First-principles data

With DFT (r2SCAN), we obtain for Li₃Sc(BO₃)₂ (space group P1) a static dielectric constant of 13.7. With DFT (r2SCAN), we obtain for ThCl₂F₂ (space group I4₁/amd) a volume of 22.0 Å³/atom. Calculations on stannite Cu₂HgGeS₄ (space group I-42m) with r²SCAN+rVV10 yield a static dielectric constant of 14.9. Calculations on MgPt₂Al₂ (space group P-3m1) with DFT (r2SCAN) yield a formation energy of -0.98 eV/atom.